Simulation summary

When MgTi2Ir2CuGa2 (space group P-4m2) is calculated with r2SCAN, the cell volume per atom is 14.5 Å3/atom. We ran HSE06 on magnesium tantalum oxide (Mg2Ta2O7) (space group P-1) and found that its high-frequency dielectric constant is 3.51, its refractive index is 1.87, its n_max − n_min is 0.144, its below-gap reflectance is 0.092 and its electronic polarizability α_e is 15.0 Å³ per formula unit. We ran r2SCAN on a small hole polaron in Ag2HgS4Si (space group Pmn21) (remark: no self-trapped carrier was found) and found that its self-trapping energy is 0.00 eV. When scandium niobium iridium antimonide (ScNbIr2Sb2) (space group Pmn21) is calculated with r2SCAN (remark: signs depend on the cell's orientation), the optical-phonon contribution to the Pockels tensor element r33 is 0.10 pm/V, the optical-phonon contribution to the Pockels tensor element r13 is 1.08 pm/V, the optical-phonon contribution to the Pockels tensor element r51 is 0.92 pm/V, the optical-phonon contribution to the Pockels tensor element r42 is -0.73 pm/V and the optical-phonon contribution to the Pockels tensor element r23 is -0.71 pm/V. We ran r2SCAN + SOC on barium indium oxide (BaIn2O4) (space group Pnma) and found that its magnitude of the valence-band spin splitting is 0.00 meV, its VB spin-splitting coefficient α is 0.00 eV Å, its conduction-band spin splitting is 0.00 meV and its spin-splitting strength α in the conduction band is 0.00 eV Å. When ordered Hf0.5Ti0.5N(10-14) surface (space group R-3m) is calculated with RPBE, the RPBE-calculated adsorption energy E_ads for CO is -0.688 eV. When NaBS2O8 (space group P2/c) is calculated with HSE06, the calculated smallest direct band-gap energy E_g,dir is 8.24 eV and the calculated band gap with SOC is 8.24 eV. When scandium gallium oxide (ScGaO3) (space group Pnma) is calculated with r2SCAN, the formation enthalpy is -2.92 eV/atom. When gallium tin tantalum sulfide (GaSnTaS5) (space group P21/c) is calculated with r2SCAN+rVV10, the cell volume per atom is 22.5 Å3/atom. We ran r2SCAN with HSE06 band edges on a calcium-on-thulium antisite defect in lithium calcium thulium fluoride (LiCaTmF6) (space group P42nm) (at the defect's most favorable μ limit) (remark: further charges may be stable) and found that its formation energy at the VBM for charge state 0 is 0.48 eV and its formation energy at the VBM for charge state -1 is 3.45 eV. When the (001) face of hafnium boride (Hf5B6) (space group Cmmm) (terminated by Hf3B2 over Hf2B4) is calculated with r2SCAN, the E_vac − E_F is 3.98 eV. When C14H10O2N2Cl2 (space group P-1) is calculated with r2SCAN+rVV10 shifted to the HSE06 gap, the calculated excess of the optical onset over the energy gap is 0.12 eV, the threshold energy for direct absorption of 10 per micrometer is 2.74 eV, the α at 589 nm (direct transitions only) is 0.00 per μm and the theoretical maximum power conversion efficiency of a 0.5 μm thick solar cell from direct absorption is 8.0 %. When Cd3S2Te(100) surface (space group Fdd2) (terminated by Cd over CdTeS2, from the bulk band edges) is calculated with r2SCAN+rVV10, the conduction band minimum below the vacuum level is 4.70 eV. We ran r2SCAN+rVV10 on tantalum platinum sulfide (Ta2PtS6) (space group C2/m) and found that its average Bader charge of Pt is 0.19 e, its average Bader charge of Ta is 2.11 e and its average Bader charge of S is -0.73 e. We ran r2SCAN+rVV10 on ordered Cs0.25Rb0.75I (space group Pm-3m) and found that its NN Cs–I separation is 3.71 Å and its NN Rb–I separation is 3.71 Å. We ran r2SCAN+rVV10 on non-crystalline (Al2O3)0.425(SiO2)0.333(Y2O3)0.125(La2O3)0.117 (remark: a learned potential made the glass) and found that its k_min(300 K) in the Cahill-Pohl model is 1.1 W/mK, its Cahill-Pohl minimum thermal conductivity at high temperature is 1.3 W/mK, its longitudinal acoustic velocity is 6.11 km/s and its transverse speed of sound is 3.23 km/s. We ran r2SCAN+rVV10 on the (10-11) face of bismuth indium sulfide (BiInS2) (space group R-3m) (terminated by a half-occupied layer of Bi over S) and found that its change in distance of the outermost Bi atoms from the slab midplane on relaxation is -0.92 Å. When LaPI (space group C2/m) is calculated with r2SCAN + SOC, the magnitude of the valence-band spin splitting is 0.00 meV, the VB spin-splitting coefficient α is 0.00 eV Å, the conduction-band spin splitting is 0.00 meV and the spin-splitting strength α in the conduction band is 0.00 eV Å. When a potassium-on-barium substitution in barium gallium selenide (BaGa2Se4) (space group Cccm) (at the defect's most favorable μ limit) is calculated with r2SCAN+rVV10 with HSE06 band edges (remark: further charges may be stable), the formation energy at the VBM for charge state +1 is 1.22 eV, the formation energy at the VBM for charge state 0 is 0.97 eV and the formation energy at the VBM for charge state -1 is 1.31 eV. We ran r2SCAN on Ir5In2Sn5 intermetallic (space group I4mm) and found that its interband ε_2 at 0.5 eV is 57, its interband ε_2 at 0.75 eV is 34, its interband ε_2 at 1 eV is 21, its interband ε_2 at 1.25 eV is 16, its interband ε_2 at 1.5 eV is 18 and its interband ε_2 at 2 eV is 16. We ran PET-OMat-S (machine-learned potential) on PdNi2Al intermetallic (space group P4/mmm) (-1.5% uniaxial deformation along [001]) and found that its strain energy is 1.087 meV atom⁻¹ and its uniaxial stress σ (positive in tension) is -1.837 GPa. When manganese iron tin nitride (Mn6FeSnN2) (space group P4/mmm) is calculated with r2SCAN, the L* (CIELAB colour) is 74, the colour parameter a* is 2, the b* value is 2 and the chroma in the CIE L*a*b* colour space is 3. When amorphous Hf79Ba12Al9 oxide is calculated with r2SCAN+rVV10 (remark: a learned potential made the glass), the k_min(300 K) in the Cahill-Pohl model is 0.83 W/mK, the Cahill-Pohl minimum thermal conductivity at high temperature is 0.90 W/mK, the longitudinal acoustic velocity is 4.51 km/s and the transverse speed of sound is 2.32 km/s. When Br2GeSi4 (space group P-3m1) is calculated with r2SCAN+D4, the incompressibility is 39 GPa. When scandium zirconium carbide (ScZr3C) (space group Pm-3m) is calculated with MACE-MPA-0 (machine-learned potential), the cell volume per atom is 19.7 Å3/atom. When calcite-type gallium orthoborate (fixed IrBO3 cell) is calculated with HSE06, the average nearest-neighbor distance is 1.520 Å and the Ga-site bond length averaged over the 6 nearest neighbours is 2.049 Å. We ran r2SCAN shifted to the HSE06 gap on GeO9Rb2Si3 (space group P63/m) and found that its zero-frequency electronic refractive index is 1.63, its high-frequency dielectric constant is 2.65, its n at 589 nm is 1.64, its optical birefringence (λ → ∞) is 0.014, its birefringence at 589 nm is 0.014 and its V_d is 79. When Nb3S5Te (space group Cm) is calculated with rVV10, the lowest zone-centre optic mode frequency (negative when imaginary) is 107.6 cm-1. When carbon at an interstitial site (C(i)) in a-InGaZnO4 (site-to-site average) is calculated with HSE06 (remark: this method failed its lab check; a learned potential made the glass; often metastable), the (+2/0) CTL above the VBM is 2.98 eV and the (+2/0) CTL below the CBM is -0.27 eV. We ran r2SCAN with HSE06 band edges on an yttrium-on-gallium substitution in wurtzite gallium mononitride (space group P63mc) (at the defect's most favorable μ limit) and found that its formation energy at the VBM for charge state 0 is 1.69 eV. When Hf2W4Co6Si (space group R-3m) (double counting: fixed, bands: r2scan, kelvin: 600) is calculated with r2SCAN+DMFT at 600 K with a fixed double counting, the smaller of the magnetic-ion shares of the valence and conduction band edge states in DMFT, taken as 0 when no gap exists or a wide band sets it is 0.00 %. We ran r2SCAN with HSE06 band edges on a nitrogen-on-oxygen substitution in indium orthoniobate (InNbO4) (space group C2/m) (atomic position 4i: 0.25, 0, 0.65) and found that its emission FWHM at room temperature for electron capture in charge state 0 is 0.65 eV.